Calculated properties

## Zr2Ir [I4/mcm], (101) surface, ending in Zr over Ir
DFT-r2SCAN results
E_vac − EF: 3.75 eV

## silver manganese aluminum selenide Ag₂MnAlSe₄ [I4̄], (101) surface, top layer Se, then Mn
r2SCAN+rVV10 results
E_vac − EF: 5.89 eV

## intermetallic LaAg₃Al₂ [P6/mmm], (112̄1) surface, top layer LaAg₂Al₂, then Ag
DFT-r2SCAN results
E_vac − EF: 3.65 eV

## cobalt zirconium sulfide CoZr₂S₄ [Cm], (100) surface, top layer 4 S, then 4 Zr, 4 S and Co
DFT-r2SCAN results
E_vac − EF: 5.44 eV

## BNi₆Sn₂ [Fm3̄m], (111) surface, 8.7 Å thick
r2SCAN+rVV10 results
E_vac − EF: 4.88 eV

## MoNbS₂Se₂, 2D sheet
DFT-HSE06 results
remark: doubtful
E_vac − EF: 5.77 eV

## B₄C₃Ni₄Y₃ [I4/mmm], (103) surface, top layer half a layer of Y, then Y and Ni
DFT-r2SCAN results
E_vac − EF: 2.68 eV

## intermetallic Nb₅MoSn₂ [P4̄m2], (101) surface, top layer 2 Sn, then NbMo
DFT-r2SCAN results
E_vac − EF: 4.55 eV

## intermetallic TbCu₄Al₈ [I4/mmm], (110) surface, top layer half a layer of TbCu₂, then 2 Al
DFT-r2SCAN results
E_vac − EF: 3.57 eV

## intermetallic ZrCr₂ [I4₁/amd], (211) surface
DFT-r2SCAN results
E_vac − EF: 3.95 eV

## intermetallic Sc₃Ir₂Co [Cmmm], (010) surface, 13.4 Å thick
DFT-HSE06 results
remark: doubtful
E_vac − EF: 3.91 eV

## intermetallic WIrRh [P2₁/m], (010) surface, 8.7 Å thick
mBEEF results
E_vac − EF: 5.21 eV

## intermetallic Zr₂NbZn [P4/mmm], (001) surface, top layer Zr, then Nb
DFT-r2SCAN results
E_vac − EF: 3.21 eV

## Ba3Cd2As4 [C2/m], (100) surface, ending in As over Cd
r2SCAN+rVV10 results
E_vac − EF: 4.37 eV

## intermetallic Ni₁₃Ga₉ [C2/m], (021) surface, spin polarization neglected
DFT-r2SCAN results
E_vac − EF: 4.64 eV

## Cu₆S₈Se₄Sn₃Zn₃ [Cm], (201̄) surface, top layer Cu₂SeS (out of Cu₆Se₄S₂), then Zn₃Sn₃S₆
DFT-r2SCAN results
E_vac − EF: 5.41 eV

## HfWSi [Pnma], (101) surface, ending in HfSi over Hf
DFT-r2SCAN results
E_vac − EF: 3.84 eV

## nickel cobalt oxide Ni₂Co₃O₈ [C2/m], (100) surface, top layer Ni, then 2 O
DFT-r2SCAN results
E_vac − EF: 5.63 eV

## intermetallic VMo₂ [P3̄m1], (011̄2) surface
DFT-r2SCAN results
E_vac − EF: 4.24 eV

## π-phase Al₉FeMg₃Si₅, (0001) surface, top layer Mg₃Si, then 2 Si
DFT-r2SCAN results
E_vac − EF: 4.00 eV

## intermetallic CoPtNi₂Al₂ [P4mm], (110) surface, 4.0 Å thick
SOGGA results
E_vac − EF: 4.81 eV

## Sc2AuB3 [P-3m1], (0001) surface
DFT-r2SCAN results
E_vac − EF: 3.91 eV

## intermetallic Fe₃NiAl₄ [P4/mmm], (001) surface, top layer Fe, then Al, Fe, Al and Ni
DFT-r2SCAN results
E_vac − EF: 4.43 eV

## intermetallic La₃Rh₂In₃ [P6̄2m], (101̄0) surface, 13.2 Å thick
DFT-r2SCAN results
E_vac − EF: 2.52 eV